Computed values

According to r²SCAN+rVV10, Y3BiS6 (R-3) (at 300 K) has a lattice thermal conductivity along the a axis of 3.1 W m-1 K-1, a lattice thermal conductivity along the b axis of 3.1 W m-1 K-1 and a phonon thermal conductivity parallel to c of 3.2 W m-1 K-1.
At the DFT-r2SCAN level, TaZnO₃F (P1̄) (at 300 K) shows a lattice heat conductivity of 3.0 W m-1 K-1, an isotopically pure lattice thermal conductivity of 3.0 W m-1 K-1, a phonon thermal conductivity κph in grains of size 100 nm of 2.4 W m-1 K-1, a thermal diffusivity due to phonons of 1.2 mm²/s, an isochoric volumetric heat capacity of 2.54 MJ/(m³ K) and a heat-capacity-weighted anharmonic linewidth (% of frequency) of 4.2.
According to DFT-r2SCAN, EuMoO4 (I41/a) (at 300 K) has a lattice heat conductivity of 3.3 W m-1 K-1, an isotopically pure lattice thermal conductivity of 3.3 W m-1 K-1, a phonon thermal conductivity κph in grains of size 100 nm of 2.6 W m-1 K-1, a thermal diffusivity due to phonons of 1.4 mm²/s, an isochoric volumetric heat capacity of 2.34 MJ/(m³ K) and a heat-capacity-weighted anharmonic linewidth (% of frequency) of 2.3.
At the DFT-r2SCAN level, silver cobalt chromium selenide (AgCoCr₄Se₈) (F4̄3m) (at 600 K) (remark: metallic, and in good metals electrons carry most of the heat; the lattice part leaves out scattering by electrons, so may be too high) shows a lattice heat conductivity of 2.9 W m-1 K-1, an isotopically pure lattice thermal conductivity of 2.9 W m-1 K-1, a phonon thermal conductivity κph in grains of size 100 nm of 1.8 W m-1 K-1, a thermal diffusivity due to phonons of 1.5 mm²/s, an isochoric volumetric heat capacity of 1.94 MJ/(m³ K) and a heat-capacity-weighted anharmonic linewidth (% of frequency) of 1.9.
According to DFT-r2SCAN, iron boride (FeB₂) (Pnma) (at 600 K) has a lattice heat conductivity of 22 W m-1 K-1, an isotopically pure lattice thermal conductivity of 22 W m-1 K-1, a phonon thermal conductivity κph in grains of size 100 nm of 15 W m-1 K-1, a thermal diffusivity due to phonons of 4.2 mm²/s, an isochoric volumetric heat capacity of 5.14 MJ/(m³ K) and a heat-capacity-weighted anharmonic linewidth (% of frequency) of 1.1.
At the r²SCAN+U level, manganese titanium oxide (MnTiO₄) (P2₁/c) (at 300 K) shows a lattice heat conductivity of 14 W m-1 K-1, an isotopically pure lattice thermal conductivity of 14 W m-1 K-1, a phonon thermal conductivity κph in grains of size 100 nm of 9.6 W m-1 K-1, a thermal diffusivity due to phonons of 4.8 mm²/s, an isochoric volumetric heat capacity of 3.02 MJ/(m³ K) and a heat-capacity-weighted anharmonic linewidth (% of frequency) of 1.9.
At the DFT-r2SCAN level, yttrium silver gold oxide (Y₂AgAuO₄) (P6̄m2) (at 600 K) shows a lattice heat conductivity of 5.5 W m-1 K-1, an isotopically pure lattice thermal conductivity of 5.5 W m-1 K-1, a phonon thermal conductivity κph in grains of size 100 nm of 4.1 W m-1 K-1, a thermal diffusivity due to phonons of 2.3 mm²/s, an isochoric volumetric heat capacity of 2.38 MJ/(m³ K) and a heat-capacity-weighted anharmonic linewidth (% of frequency) of 3.8.
According to DFT-r2SCAN, InP₃O₉ (Cc) (at 300 K) has a lattice thermal conductivity along the a axis of 1.6 W m-1 K-1, a lattice thermal conductivity along the b axis of 1.6 W m-1 K-1 and a phonon thermal conductivity parallel to c of 1.7 W m-1 K-1.